Sm2O2(CN2) (space group P-3m1), S on N's site / r²SCAN with HSE06 band edges (remark: further charges may be stable) / N_unpaired (q = +1): 0.00 / N_unpaired (q = 0): 1 / N_unpaired (q = -1): 0.00